Computed values

Q: What does r2SCAN+rVV10 give for BaRh4P4 (Cmmm)?
A: The ρ is 5.77 g/cm^3, the ΔE vs. competing phases is 66 meV per atom, the cohesive energy (E_coh) is 5.31 eV atom⁻¹ and the Fermi-level density of states is 0.31 per eV per atom.

Task: estimate the r2SCAN result for AgOsF6 (P42/mcm).
Answer: ρ 6.00 g/cm^3, ΔE vs. competing phases -82 meV per atom and cohesive energy (E_coh) 3.89 eV atom⁻¹

Task: estimate the r2SCAN result for tetragonal V4MgO5 (No. 87).
Answer: ρ 5.25 g/cm^3 and cohesive energy (E_coh) 5.82 eV atom⁻¹

Task: estimate the r2SCAN result for BaGa2Te4 (Cccm).
Answer: ρ 5.18 g/cm^3, ΔE vs. competing phases -50 meV per atom and cohesive energy (E_coh) 3.35 eV atom⁻¹